Calculated properties

Task: estimate the r2SCAN result for rhombohedral SrSiF6 (strontium silicofluoride) [R-3m].
Answer: cell volume V (hexagonal axes, Z = 3) 279.4 Å³

Task: estimate the PBE result for orthorhombic BiGe2S8Sb3 [C222].
Answer: unit cell volume 667.3 Å³, number of formula units Z 2 and volume per atom 23.83 Å³